## Ba3IrO6 (P63/mmc, #194)
r2SCAN meta-GGA results
remark: the magnetic order is undecided
largest atomic moment: 1.14 μB
magnetisation: 0.00 T

## Y4CoSi2 (C2)
r2SCAN meta-GGA results
largest atomic moment: 1.55 μB
magnetisation: 0.00 T
size of the spin polarisation at Fermi level: 0.00 %
lead of parallel spins over the best other order: -8 meV per magnetic atom

## USe2Br2 (P-1, #2)
r2SCAN+rVV10 results
largest atomic moment: 2.03 μB
magnetisation: 0.00 T
lead of parallel spins over the best other order: -2 meV per magnetic atom

## MnNi3Ga (Immm, #71)
r2SCAN meta-GGA results
largest atomic moment: 3.54 μB
magnetisation: 0.96 T
size of the spin polarisation at Fermi level: 3 %
lead of parallel spins over the best other order: 63 meV per magnetic atom